Calculated properties

Formula	Space group	Functional	Result
Pr$_8$YGa	#123	r²SCAN	volume of the unit cell 344.4 Å³; number of atoms in the cell 10
CdGaSbS	#160	PBEsol	unit cell volume (hexagonal axes) 319.5 Å³; number of formula units Z 3; volume per atom 26.63 Å³
Lu$_3$RuC	#123	r²SCAN	cell volume V 189.8 Å³; number of atoms in the cell 10
NiS$_6$F$_2$	#12	rVV10	cell volume 344.1 Å³; number of formula units Z 2
Hg$_2$TeS	#123	LDA	unit cell volume 94.28 Å³; number of formula units Z 1; volume per atom 23.57 Å³
SiO2	I-4	HISS	cell volume 394.6 Å³; number of formula units Z 8
Cs$_2$LiInBr$_6$	#225	SevenNet-0 (machine-learned potential)	volume of the conventional unit cell (Z = 4) 1366 Å³
HfAu2In	Fm-3m	PBEsol	unit cell volume 298.8 Å³; number of formula units Z 4
ordered WS$_{1.5}$Te$_{0.5}$	#44	PET-OMat-S+D3(BJ) (machine-learned potential)	unit cell volume 469.1 Å³; number of atoms in the cell 24
LiCaOF	#129	r²SCAN	unit-cell volume 88.40 Å³; number of formula units Z 2
silicon carbide	#156	r²SCAN	conventional cell volume 103.3 Å³; number of formula units Z 5
CaMgF4	Cmmm	MACE-MPA-0 (machine-learned potential)	unit-cell volume (12 atoms) 167.4 Å³
AgIn$_2$GaF$_6$	#164	LDA	unit cell volume 160.0 Å³; number of formula units Z 1
R8 silicon	#148	GFN1-xTB (tight binding)	volume of the conventional unit cell (hexagonal axes, 24 atoms) 477.3 Å³; volume per atom 19.89 Å³
CsYIn$_2$Cl$_6$	#146	HSE06	unit cell volume (hexagonal axes) 1127 Å³; number of formula units Z 3
LiZrPtGa	#216	r²SCAN	volume of the unit cell (16 atoms) 251.2 Å³; volume per atom 15.70 Å³
LiMoO$_3$	#9	r²SCAN+U	volume of the unit cell 204.4 Å³; number of atoms in the cell 20
sudburyite (PdSb)	P63/mmc	PBE	volume of the conventional unit cell 84.36 Å³; number of formula units Z 2
Hg2Tl	P6222	r²SCAN	unit cell volume 249.7 Å³; number of atoms in the cell 9
Ti$_2$Ni$_3$Ir$_3$	#47	r²SCAN+rVV10	unit cell volume 102.6 Å³; number of formula units Z 1
AgCoO2	R-3m	r²SCAN	unit cell volume (hexagonal axes, Z = 3) 124.4 Å³
CrPt$_2$Cd	#123	r²SCAN	conventional cell volume (Z = 1) 62.73 Å³; volume per atom 15.68 Å³
BaAgAu$_4$In$_2$	#166	r²SCAN	cell volume (hexagonal axes) 558.7 Å³; number of atoms in the cell 24
rock-salt sodium hydride	-	PBEsol+D3(BJ)	volume of the unit cell (8 atoms) 102.3 Å³; volume per atom 12.79 Å³
Cu$_3$AgCd$_2$Si$_2$Te$_8$	#5	PBEsol	unit cell volume 901.3 Å³; number of atoms in the cell 32
Pd$_2$AgBi	#51	r²SCAN+rVV10	volume of the conventional unit cell (Z = 4) 286.1 Å³; volume per atom 17.88 Å³
BCeCo4	P6/mmm	r²SCAN	unit cell volume 148.3 Å³; number of atoms in the cell 12; volume per atom 12.36 Å³
silver tantalate	#221	r²SCAN+rVV10	unit cell volume 61.53 Å³; number of formula units Z 1
RbPTeO$_5$	#2	r²SCAN	cell volume V (Z = 2) 270.1 Å³; volume per atom 16.88 Å³
La$_3$Te$_2$S$_2$	#12	PBEsol	cell volume V (14 atoms) 445.6 Å³
V$_4$InGaC$_2$	#187	BEEF-vdW	cell volume 102.3 Å³; number of formula units Z 1; volume per atom 12.79 Å³
HfCu3	P63/mmc	PET-OMat-S (machine-learned potential)	cell volume V 233.0 Å³; number of atoms in the cell 16